Calculated properties

| crystal | space group | theory | theoretical density [g cm⁻³] | energy above the convex hull of competing phases [meV/atom] | cohesive energy [eV/atom] |
|---|---|---|---|---|---|
| CsAuAs2 | R-3, #148 | r2SCAN | 5.68 | 5 | 2.91 |